Simulation summary

Ga$_{2}$Al$_{4}$O$_{9}$ (C2/c, no. 15), temperature: 300, carriers: holes, doping: 19
functional: AMSET in r2SCAN with spin-orbit coupling
μ$_{h}$ (AMSET, 300 K): 19 cm² V⁻¹ s⁻¹
S (AMSET, p = 10¹⁹ cm⁻³, T = 300 K): 407 μV/K
maximum p-type power factor at 300 K from AMSET: 21.3 μW/(cm K²)